As4 Ca2 Cu3 Mn1 (P$\bar{4}$m2) by r2SCAN meta-GGA => 4p orbital population per As atom (occupied states) 4.3, normalized first moment of the occupied As 4p projected density of states about E$_{F}$ -3.80 eV
Ir1 S6 V2 (P$\bar{1}$) by r2SCAN+rVV10 => 5d orbital population per Ir atom (occupied states) 7.4, occupied Ir 5d band centre relative to the VBM -3.67 eV, 3d orbital population per V atom (occupied states) 3.7, occupied V 3d band centre relative to the VBM -2.68 eV, 3p orbital population per S atom (occupied states) 4.4, occupied S 3p band centre relative to the VBM -3.33 eV
Ca1 Mg5 Sn2 (Immm) by r2SCAN meta-GGA => 5s orbital population per Sn atom (occupied states) 1.8, normalized first moment of the occupied Sn 5s projected density of states about E$_{F}$ -7.70 eV, 5p orbital population per Sn atom (occupied states) 4.5, normalized first moment of the occupied Sn 5p projected density of states about E$_{F}$ -2.49 eV
O3 Si1 Yb1 (Pm$\bar{3}$m) by r2SCAN meta-GGA => 5d orbital population per Yb atom (occupied states) 0.8, normalized first moment of the occupied Yb 5d projected density of states about E$_{F}$ -8.01 eV, 4f orbital population per Yb atom (occupied states) 13.7, normalized first moment of the occupied Yb 4f projected density of states about E$_{F}$ -0.14 eV, 3p orbital population per Si atom (occupied states) 0.6, normalized first moment of the occupied Si 3p projected density of states about E$_{F}$ -10.71 eV